Computed values

crystal & symmetry & theory & magnitude of the largest Mn magnetic moment within atomic spheres [Bohr magnetons] & magnitude of the largest V magnetic moment within atomic spheres [Bohr magnetons] & magnitude of the largest O magnetic moment within atomic spheres [Bohr magnetons] \\
\hline
VMn$_{2}$O$_{4}$ & Cm & HSE & 4.16 & 1.48 & 0.20 \\